compound; symmetry; method; remark; result
Hf2RuN3; I4/mmm; HISS; -; "volume of the conventional unit cell 132.3 Å³; number of atoms in the cell 12"
V6CuTeSe; P-6; SevenNet-l3i5 (machine-learned potential); doubtful: it relaxed to a cell whose proportions differ from the given one's by over 8%; "unit cell volume 132.4 Å³; number of formula units Z 1"
C14 MgCo2; -; r²SCAN; -; "conventional cell volume (Z = 4) 157.9 Å³; volume per atom 13.16 Å³"
gallium antimonide (GaSb); P4_2/mnm, tetragonal; GGA-PBEsol; -; conventional cell volume (Z = 4) 241.7 Å³
In7Sn5; Pmm2; r²SCAN; -; volume of the unit cell (Z = 1) 322.7 Å³
bismoclite (BiOCl); -; r²SCAN; -; volume of the unit cell (Z = 2) 115.2 Å³
B2Al2P3As; Amm2, orthorhombic; PET-OMat-S (machine-learned potential); -; "conventional cell volume 266.3 Å³; number of formula units Z 2"
niobium palladium selenide (Nb2PdSe6); C2/m, monoclinic; r²SCAN+rVV10; -; "cell volume 399.8 Å³; number of formula units Z 2"
Ru-Cu-Al compound RuCu2Al; F-43m, cubic; RPBE; -; "unit cell volume 212.6 Å³; number of atoms in the cell 16"
Y-Pt-Cu-Al compound YPt2CuAl; I-4m2, tetragonal; r²SCAN; -; volume of the unit cell (10 atoms) 177.1 Å³
barium niobium tin oxide (Ba2NbSnO6); Fm-3m, cubic; MACE-MPA-0 (machine-learned potential); -; "unit-cell volume 594.4 Å³; number of atoms in the cell 40"
Ta-Nb-Ni-Al compound TaNb2Ni2Al7; Cm, monoclinic; SevenNet-l3i5 (machine-learned potential); -; "cell volume V 359.9 Å³; number of atoms in the cell 24"
lithium lutetium nickel silicide (LiLuNiSi); F-43m, cubic; HSE; -; "cell volume V 228.5 Å³; number of atoms in the cell 16; volume per atom 14.28 Å³"
Tm; P6_3/mmc, hexagonal; PET-OMat-S (machine-learned potential); -; "cell volume 60.90 Å³; number of atoms in the cell 2; volume per atom 30.45 Å³"
LiW6Se8; R-3; GGA-PBEsol; -; "unit cell volume (hexagonal axes) 889.2 Å³; number of formula units Z 3"
Mn3O2F4; P4_12_12, tetragonal; r²SCAN+U; -; "unit cell volume (Z = 4) 415.4 Å³; volume per atom 11.54 Å³"
ordered Sn0.5Si0.5O2; P2_1, monoclinic; GGA-PBEsol; -; "cell volume 175.3 Å³; number of atoms in the cell 12"
ScAu2Ga7; I4/mmm; SevenNet-0 (machine-learned potential); -; "cell volume V 378.6 Å³; number of formula units Z 2"
Nb-Mo compound Nb6Mo; C2/m, monoclinic; N12; -; "cell volume V 242.9 Å³; number of formula units Z 2"
W-Al compound WAl5; R32, rhombohedral; OFR2; -; "unit-cell volume (hexagonal axes, 18 atoms) 270.4 Å³; volume per atom 15.02 Å³"
K3Lu3Se2S4; C2/m, monoclinic; mBEEF; -; unit cell volume (Z = 2) 626.7 Å³
ordered Ga0.5Al1.5BSb3; P3m1, trigonal; GGA-PBEsol; -; "cell volume (12 atoms) 303.4 Å³; volume per atom 25.28 Å³"
Zn5S2SeTe2; I-4m2, tetragonal; HSE; -; "volume of the conventional unit cell 480.1 Å³; number of formula units Z 2; volume per atom 24.00 Å³"
tungsten cobalt phosphide (WCoP); P-62m, hexagonal; r²SCAN; -; conventional cell volume (Z = 3) 108.0 Å³